DFT results

When Cd5MgS5Te in P3m1 is calculated with PBEsol, the conventional cell volume is 310.1 Å³ and the number of atoms in the cell is 12.
We ran r2SCAN+rVV10 on Ag2CdHfSe2Te2 in #42 and found that its conventional cell volume is 962.5 Å³ and its number of atoms in the cell is 32.
We ran r²SCAN on CdMgTe2 in P3m1 and found that its conventional cell volume (4 atoms) is 138.0 Å³.
We ran r²SCAN on Mn4Pd9In3 in #139 and found that its conventional cell volume (32 atoms) is 505.6 Å³.
When Mo3Ru3AgAl in Pmm2 is calculated with PET-MAD-S 1.6 (machine-learned potential), the conventional cell volume is 119.6 Å³ and the number of atoms in the cell is 8.
We ran rev-vdW-DF2 on trigonal Ge2Bi2Te5 and found that its conventional cell volume (Z = 1) is 281.2 Å³.
When MgZn2N2 in P-3m1 is calculated with r²SCAN, the conventional cell volume is 54.35 Å³, the number of formula units Z is 1 and the volume per atom is 10.87 Å³.
We ran r2SCAN+rVV10 on Bi2SeS2 in Pnma and found that its conventional cell volume (Z = 4) is 522.0 Å³ and its volume per atom is 26.10 Å³.
When Hf2CuSb3 in #115 is calculated with r²SCAN, the conventional cell volume (Z = 1) is 130.3 Å³.
We ran r²SCAN on CsAgSnCl6 in #149 and found that its conventional cell volume (9 atoms) is 311.8 Å³.
When ZnGeNAs in #156 is calculated with PBE, the conventional cell volume (Z = 1) is 69.30 Å³.
When PbCaTi2O6 in #123 is calculated with PBE, the conventional cell volume is 120.8 Å³ and the number of atoms in the cell is 10.